Simulation summary

DFT (r2SCAN) gives BaSrGa4O8 (space group Imm2) (at 300 K) a lattice thermal conductivity (κl) along [100] of 2.4 W m-1 K-1, a lattice thermal conductivity along [010] of 2.2 W m-1 K-1 and a phonon thermal conductivity parallel to c of 2.3 W m-1 K-1.

DFT (r2SCAN) gives cervantite (SbO2) (300 K) a lattice heat conductivity of 5.7 W m-1 K-1, a κL (isotopically pure) of 5.8 W m-1 K-1, a phonon thermal conductivity κph in grains of size 100 nm of 3.8 W m-1 K-1, a lattice component of thermal diffusivity of 2.4 mm²/s, a constant-volume heat capacity of 2.42 MJ/(m³ K) and a heat-capacity-weighted anharmonic linewidth-to-frequency ratio in percent of 1.6.

DFT (r2SCAN) predicts that LuLaO3 (space group #148) (300 K) has a lattice thermal conductivity (κl) along [100] of 6.6 W m-1 K-1, a lattice thermal conductivity along [010] of 6.6 W m-1 K-1 and a phonon thermal conductivity parallel to c of 5.5 W m-1 K-1.

r2SCAN+rVV10 predicts that Y2GeTe4 (space group #12) (300 K) has a lattice thermal conductivity (κl) along [100] of 0.77 W m-1 K-1, a lattice thermal conductivity along [010] of 0.99 W m-1 K-1 and a phonon thermal conductivity parallel to c of 0.78 W m-1 K-1.

r2SCAN+U gives FeGaF6 (space group R-3) (at 300 K) a lattice heat conductivity of 8.6 W m-1 K-1, a κL (isotopically pure) of 8.6 W m-1 K-1, a phonon thermal conductivity κph in grains of size 100 nm of 6.6 W m-1 K-1, a lattice component of thermal diffusivity of 3.1 mm²/s, a constant-volume heat capacity of 2.82 MJ/(m³ K) and a heat-capacity-weighted anharmonic linewidth-to-frequency ratio in percent of 2.2.

r2SCAN+U gives orthorhombic MnLuO3 (600 K) a lattice heat conductivity of 2.5 W m-1 K-1, a κL (isotopically pure) of 2.5 W m-1 K-1, a phonon thermal conductivity κph in grains of size 100 nm of 2.2 W m-1 K-1, a lattice component of thermal diffusivity of 0.71 mm²/s, a constant-volume heat capacity of 3.52 MJ/(m³ K) and a heat-capacity-weighted anharmonic linewidth-to-frequency ratio in percent of 4.9.

r2SCAN+rVV10 gives Lu2BaTe4 (space group #62) (600 K) a lattice thermal conductivity (κl) along [100] of 0.71 W m-1 K-1, a lattice thermal conductivity along [010] of 1.4 W m-1 K-1 and a phonon thermal conductivity parallel to c of 0.82 W m-1 K-1.

DFT (r2SCAN) predicts that Ga2S3 (space group #44) (600 K) has a lattice heat conductivity of 6.1 W m-1 K-1, a κL (isotopically pure) of 6.1 W m-1 K-1, a phonon thermal conductivity κph in grains of size 100 nm of 4.1 W m-1 K-1, a lattice component of thermal diffusivity of 3.3 mm²/s, a constant-volume heat capacity of 1.83 MJ/(m³ K) and a heat-capacity-weighted anharmonic linewidth-to-frequency ratio in percent of 2.3.

DFT (r2SCAN) gives InScMgS4 (space group #74) (300 K) a lattice heat conductivity of 8.7 W m-1 K-1, a κL (isotopically pure) of 8.8 W m-1 K-1, a phonon thermal conductivity κph in grains of size 100 nm of 4.0 W m-1 K-1, a lattice component of thermal diffusivity of 5.1 mm²/s, a constant-volume heat capacity of 1.71 MJ/(m³ K) and a heat-capacity-weighted anharmonic linewidth-to-frequency ratio in percent of 1.6.

r2SCAN+rVV10 predicts that CdMgTeSe (space group #160) (300 K) has a lattice heat conductivity of 6.6 W m-1 K-1, a κL (isotopically pure) of 6.7 W m-1 K-1, a phonon thermal conductivity κph in grains of size 100 nm of 3.6 W m-1 K-1, a lattice component of thermal diffusivity of 5.0 mm²/s, a constant-volume heat capacity of 1.30 MJ/(m³ K) and a heat-capacity-weighted anharmonic linewidth-to-frequency ratio in percent of 1.5.

r2SCAN+rVV10 gives Ca2BaTe3 (space group #164) (600 K) a lattice heat conductivity of 2.0 W m-1 K-1, a κL (isotopically pure) of 2.1 W m-1 K-1, a phonon thermal conductivity κph in grains of size 100 nm of 1.6 W m-1 K-1, a lattice component of thermal diffusivity of 1.8 mm²/s, a constant-volume heat capacity of 1.16 MJ/(m³ K) and a heat-capacity-weighted anharmonic linewidth-to-frequency ratio in percent of 3.7.

DFT (r2SCAN) predicts that HfCaN2 (space group #166) (600 K) has a lattice thermal conductivity (κl) along [100] of 7.7 W m-1 K-1, a lattice thermal conductivity along [010] of 7.7 W m-1 K-1 and a phonon thermal conductivity parallel to c of 4.6 W m-1 K-1.